When tetragonal K2TlAlO4 (I-4) is calculated with r²SCAN, the electron mass (in the ab plane) is 0.56 m_e and the electron mass (along c) is 0.52 m_e. When K2Sm2PaSe6 (C2/m) is calculated with r2SCAN+rVV10, the electron mass (at 3° from the normal to the bc plane) is 1.3 m_e, the electron mass (along b) is 1.4 m_e and the electron mass (at 3° from c) is 1.6 m_e. When C22H30MgN4O12 (P-1) is calculated with r2SCAN+rVV10, the electron mass (at 6° from c) is 10 m_e, the electron mass (at 11° from the normal to the bc plane) is 23 m_e and the electron mass (at 8° from the normal to the ac plane) is 35 m_e. When orthorhombic phosphorus nitride imide (PN2H) (P212121) is calculated with r²SCAN, the electron mass (along c) is 0.73 m_e, the electron mass (along b) is 1.3 m_e and the electron mass (along a) is 1.3 m_e. We ran r2SCAN+U on monoclinic Na3Ba2UO6 (C2/m) and found that its electron mass (at 19° from the normal to the ab plane) is 1.4 m_e, its electron mass (at 19° from a) is 3.4 m_e and its electron mass (along b) is 3.6 m_e. We ran r²SCAN on Na2UHfN4 (P2/m) and found that its electron mass (along b) is 1.4 m_e, its electron mass (at 12° from a) is 2.9 m_e and its electron mass (at 12° from the normal to the ab plane) is 9.4 m_e. We ran r2SCAN+rVV10 on orthorhombic Cs2AgBaCl5 (Cmc21) and found that its electron mass (along a) is 0.37 m_e, its electron mass (along c) is 0.54 m_e and its electron mass (along b) is 0.65 m_e. We ran r²SCAN on LiAgS (Fddd) and found that its electron mass (along b) is 0.20 m_e, its electron mass (along c) is 0.27 m_e and its electron mass (along a) is 0.50 m_e. We ran r²SCAN on PrGdCu2O2S2 (P4mm) and found that its electron mass (in the ab plane) is 0.36 m_e and its electron mass (along c) is 0.62 m_e. We ran r2SCAN+rVV10 on GaPoBr (Pnnm) and found that its electron mass (along c) is 0.12 m_e, its electron mass (along a) is 0.23 m_e and its electron mass (along b) is 0.43 m_e. We ran r2SCAN+rVV10 on ScBr3 (C2/m) and found that its electron mass (along b) is 1.4 m_e, its electron mass (at 18° from the normal to the bc plane) is 1.8 m_e and its electron mass (at 18° from c) is 3.3 m_e. When γ-erbium pyrosilicate is calculated with r²SCAN, the electron mass (at 13° from [10−1]) is 0.49 m_e, the electron mass (along b) is 0.50 m_e and the electron mass (at 4° from [101]) is 0.51 m_e.